First-principles data

Task: estimate the DFT-HSE06 result for monoclinic Zr2TiSnO8 [#3].
Answer: theoretical band gap 4.62 eV

Task: estimate the DFT-PBEsol result for rhombohedral Ba2BN2F [#166].
Answer: shear modulus 10 GPa and Young's modulus 29 GPa

Task: estimate the r²SCAN+U result for LiPbNpBr6 [P-31c].
Answer: magnetisation 0.16 T

Task: estimate the DFT-r2SCAN result for amorphous SiO2/largely crystalline HfO2 with a mixed oxide layer of 75% Ba and 25% Ga (remark: a learned potential made the glass).
Answer: threshold shift -0.986 V, added thickness 2.858 Å and energy per cation from its crystalline oxide -1.167 eV

Q: What does DFT-r2SCAN give for TaZrC [P3m1]?
A: The lowest optical phonon at the zone centre (negative if imaginary) is 125.5 cm⁻¹.

Task: estimate the HSE06+SOC result for rhombohedral InTe [#166].
Answer: undoped Seebeck coefficient (a, 600 K) -467 μV/K, undoped Seebeck coefficient (a, 900 K) -349 μV/K, undoped Seebeck coefficient (c, 600 K) 235 μV/K and undoped Seebeck coefficient (c, 900 K) 132 μV/K

Q: What does DFT-r2SCAN give for orthorhombic BaMg4Pd [#51]?
A: The root-mean-square Fermi velocity is 5.53 10⁵ m/s, the plasma frequency along a is 4.49 eV, the plasma frequency along b is 4.52 eV and the plasma frequency along c is 2.94 eV.

Q: What does r²SCANh give for orthorhombic CeZr6O14 [#25] (remark: without LO-TO splitting)?
A: The highest zone-center phonon frequency is 747 cm⁻¹.